Calculated properties

CuU3O10 (P-1); r2SCAN meta-GGA; centroid of the Cu-projected phonon DOS 190 cm^-1; centroid of the U-projected phonon DOS 158 cm^-1; centroid of the O-projected phonon DOS 377 cm^-1
SrPdAgGe2 (I-4m2); r2SCAN meta-GGA; magnitude of the Ge quadrupole coupling constant 25.6 MHz; highest pure quadrupole resonance frequency of germanium 4.27 MHz
CaSc5In3 (P63/mcm); r2SCAN meta-GGA; stiffness matrix element C11 126 GPa; stiffness matrix element C12 47.8 GPa; stiffness matrix element C13 25.9 GPa; stiffness matrix element C33 115 GPa; stiffness matrix element C44 41.7 GPa
TiH2Br3 (P6_3/mmc); HSE06 hybrid DFT; maximum magnitude of the atomic-sphere moment μ(Ti) 0.78 μB
cubic GeTe(111) deposited on Bi2Te3(0001); r²SCAN+rVV10 with HSE06 band edges; valence band lineup (GeTe measured from Bi2Te3) 1.06 eV; conduction band lineup (GeTe measured from Bi2Te3) 1.08 eV
Mg2CdZnTe4 (P-4m2), +1% biaxial strain in the (110) plane; DFT (PBEsol); mean atomic volume 32.4 A^3/atom
ScAlTeO6 (P-31c), N on O's site, in the growth that favours it most; r²SCAN with HSE06 band edges; defect formation energy at the valence band maximum (q = +3) 0.41 eV; defect formation energy at the valence band maximum (q = +2) 1.31 eV; defect formation energy at the valence band maximum (q = 0) 4.20 eV; defect formation energy at the valence band maximum (q = -1) 7.11 eV
Gd2ZrO5 (Cmcm); r2SCAN meta-GGA; maximum atomic magnetic moment μ_max 6.83 μB; magnetic polarization J 0.00 T; min(E_non-FM) − EFM -4 meV per magnetic atom
FeCuZn4 (C2/m); r2SCAN meta-GGA; principal EFG component Vzz at the Fe site -4.44 ×10²¹ V/m²; electric field gradient asymmetry η at the iron nucleus 0.47; principal EFG component Vzz at the Cu site -1.54 ×10²¹ V/m²; electric field gradient asymmetry η at the copper nucleus 0.61; magnitude of the Cu quadrupole coupling constant 8.17 MHz; highest pure quadrupole resonance frequency of copper 4.33 MHz
Fe2AlSi (P4/mmm); r²SCAN + spin-orbit coupling; iron orbital moment m_orb for S ∥ c 0.013 μB; iron orbital moment m_orb for S ∥ a 0.014 μB
ScSe2 (P-1), sheet, 2 layers thick; vdW-DF3-opt2; surface electron affinity χ 4.82 eV
tristrontium silicate (P4/ncc); r2SCAN meta-GGA; avg. on-site spring constant k of Sr 120 N/m; avg. on-site spring constant k of Si 743 N/m; avg. on-site spring constant k of O 220 N/m
MgCdHfS4 (Imma); r²SCAN+rVV10; ρ 4.81 g cm⁻³; energy above the convex hull of competing phases 16 meV per atom; cohesive energy per atom 4.63 eV atom⁻¹
CsTlRhF6 (P312); r2SCAN meta-GGA; ΔEf -2.15 eV atom⁻¹
BiOCl(001) grown on CuBSe2(101); r²SCAN+rVV10; work per unit area to separate the interface into two free surfaces 0.255 J m-2; shortest nearest-neighbour distance across the interface 2.44 Å; dipole-induced potential shift at the interface -0.511 eV
LaPdHg(10-10) (P-62m), 20.0 Å thick film; r²SCAN+D3(BJ)-ATM; work function φ 3.11 eV